Pd8Bi2Sb [C2/m] by r2SCAN => reflectance (450 nm) 50 %, reflectance (550 nm) 58 %, reflectance (633 nm) 60 %, reflectance (650 nm) 61 %
orthorhombic GaBi₃O₆ [Cmc2₁, #36], (010) face, 2 O termination above O, from the bulk band edges by r2SCAN => surface electron affinity 3.25 eV